Crystal & Symmetry & Case & Functional & Distance from Hf to its farthest first-shell neighbor [angstrom] & Average lateral strain [%] \\
\hline
HfGe2 & Cmcm & +2% uniaxial strain along [001] & r2SCAN meta-GGA & 3.103 & -0.628 \\